Simulation summary

Calculations on Nb on Te's site in TeO3 (R-3c) with HSE06 hybrid DFT yield a transition level above valence band (+3/+2) of 0.88 eV, a transition level below conduction band (+3/+2) of 2.05 eV, a transition level above valence band (0/-1) of 1.08 eV and a transition level below conduction band (0/-1) of 1.85 eV.
Calculations on the (010) face of BaSrZnP2 (Cmc21, orthorhombic) with r2SCAN+rVV10 yield a surface energy of 0.87 J/m2.
Calculations on K2PdPt3S6 (R-3m) with optB86b-vdW yield a calculated band gap of 0.56 eV.
Calculations on Co2NiSi2 (P3m1) with r2SCAN meta-GGA yield a density of states within about 0.2 eV of the Fermi level of 0.692 states/eV per atom, a spin polarisation near the Fermi level of -44.83 % and a largest spin moment on one atom of 1.903 μB.